First-principles data

Calculations on Cu2SnGeO6 [Pmm2] with r2SCAN+D3(BJ) yield a unit cell volume of 118.7 Å³ and a number of formula units Z of 1. Calculations on monoclinic SiGe [Cm] with PET-OMat-S (machine-learned potential) yield a unit cell volume of 351.1 Å³ and a number of formula units Z of 8. Calculations on Tl2MgH4 [I4/mmm] with AM05 yield a unit cell volume of 213.2 Å³ and a number of formula units Z of 2. With r2SCAN+U+rVV10, we obtain for cubic V2In2O7 [Fd-3m] a unit cell volume (88 atoms) of 946.9 Å³. With DFT (r2SCAN), we obtain for hexagonal AlW2Sc2C2N [P6_3/mmc] a unit cell volume (Z = 2) of 197.8 Å³. With DFT (PBEsol), we obtain for monoclinic ordered Cd2Se0.5S0.5Po [C2] a unit cell volume of 502.0 Å³ and a number of atoms in the cell of 16. Calculations on cubic Cu6BiO8Br [Fm-3m] with r2SCAN+U yield a unit cell volume of 793.0 Å³ and a number of formula units Z of 4. With DFT (r2SCAN), we obtain for tetragonal TlInSe2 [I4/mcm] a unit cell volume of 461.6 Å³ and a number of formula units Z of 4. With DFT (r2SCAN), we obtain for orthorhombic InPrSe2 [Amm2] a unit cell volume of 208.5 Å³, a number of atoms in the cell of 8 and a volume per atom of 26.06 Å³. With DFT (r2SCAN), we obtain for Pt4Ge [Cmmm] a unit cell volume of 161.0 Å³ and a number of formula units Z of 2. Calculations on trigonal W3TaTi2 [P3m1] with PET-OMAD-S (machine-learned potential) yield a unit cell volume (Z = 1) of 95.92 Å³. Calculations on orthorhombic Mg3CuLuS5 [Cmcm] with DFT (r2SCAN) yield a unit cell volume (40 atoms) of 720.0 Å³. With DFT (r2SCAN), we obtain for monoclinic SnSi3C2Ge2 [Pm] a unit cell volume of 132.8 Å³ and a number of formula units Z of 1. With DFT (PBEsol), we obtain for rock-salt SnTe a unit cell volume (Z = 4) of 247.1 Å³ and a volume per atom of 30.89 Å³. Calculations on TaGe [Fm-3m] with DFT (PBEsol) yield a unit cell volume of 140.5 Å³ and a number of formula units Z of 4. Calculations on tetragonal VZrC2 [P4/mmm] with DFT (PBEsol) yield a unit cell volume (Z = 1) of 43.36 Å³. With hybrid DFT (HSE06), we obtain for tetragonal W3Ta2HfC6 [P4/mmm] a unit cell volume of 129.3 Å³ and a number of formula units Z of 1. Calculations on tetragonal Al2In [I4/mmm] with MACE-MPA-0 (machine-learned potential) yield a unit cell volume (Z = 2) of 119.3 Å³ and a volume per atom of 19.89 Å³. Calculations on InGaAl2As2Sb2 [P2] with DFT (r2SCAN) yield a unit cell volume (8 atoms) of 218.3 Å³. Calculations on alpha-CsCl [Pm-3m] with DFT (r2SCAN) yield a unit cell volume of 70.89 Å³ and a number of atoms in the cell of 2. Calculations on D1a Ni4W with DFT (LDA) yield a unit cell volume of 109.7 Å³ and a number of formula units Z of 2. With DFT (LDA), we obtain for GeSb2Te4 [R3m] a unit cell volume (hexagonal axes, Z = 3) of 625.5 Å³. Calculations on CrNb8Mo3O32 [P1] with DFT (r2SCAN) yield a unit cell volume of 613.8 Å³ and a number of formula units Z of 1. Calculations on CsCl-type SrO with r2SCAN+SOC yield a unit cell volume of 29.87 Å³ and a number of formula units Z of 1.